Formula & Space group & Method & Result \\
\hline
cubic Tc2 Zn1 Zr1 & Fm-3m & r2SCAN+rVV10 & volume of the conventional unit cell 248.0 Å³; number of formula units Z 4 \\
trigonal Be3 Mg3 Se4 Te2 & P3m1 & r²SCAN & volume of the conventional unit cell 284.1 Å³; number of atoms in the cell 12 \\